Calculated properties

r2SCAN+rVV10 predicts that C6H8Cl2O4Pb2 in #14 has an elastic constant (C46) of -0.8 GPa.